First-principles data

| Crystal | Symmetry | Case | Functional | Result |
|---|---|---|---|---|
| VRuP | Pnma | - | r2SCAN | average volume per atom 13 Å³ per atom |
| γ-titanium monoaluminide | P4/mmm | - | r2SCAN | min. optical phonon freq. at Γ (imag. as negative) 278.9 cm⁻¹ |
| Bi(HSeO$_{3}$)(SeO$_{3}$) | Cc | - | r²SCAN+rVV10 | elastic stiffness constant C$_{44}$ 11.3 GPa; elastic stiffness constant C$_{55}$ 30.9 GPa; elastic stiffness constant C$_{66}$ 13.1 GPa; elastic stiffness constant C$_{15}$ 12.4 GPa; elastic stiffness constant C$_{25}$ -1.2 GPa; elastic stiffness constant C$_{35}$ 10.5 GPa |
| Sr$_{3}$VN$_{3}$ | Cmcm | - | BLYP | average electron effective mass 1.04 m0 |
| Cu$_{2}$CdGeSeTe$_{3}$ | Cm | +1.5% biaxial strain in the (001) plane | r2SCAN | min. optical phonon freq. at Γ (imag. as negative) 44.94 cm⁻¹ |
| Rb$_{2}$GaPu$_{3}$O$_{12}$ | C2/m | - | r2SCAN | valence-band effective DOS at 300 K 7.9e+20 per cm³; spacing between the uppermost valence band and the next one of like spin 0.00 eV; magnitude of the VBM offset between spin channels 0.71 eV |
| silver bismuth disulfide | R$\bar{3}$m | - | r²SCAN+rVV10 | S-site V$_{zz}$ 3.11 ×10²¹ V/m²; S-site field-gradient asymmetry parameter 0.00; S quadrupolar coupling magnitude 5.22 MHz; frequency of the uppermost S NQR line 2.61 MHz |
| β-germanium(IV) selenide | P2$_{1}$/c | - | r²SCAN+rVV10 and r²SCAN | Fröhlich coupling constant α for electrons 0.800; electron polaron binding energy E$_{p}$ 19 meV; polaron mass for electrons 0.70 m0; effective longitudinal optical phonon frequency 23 meV |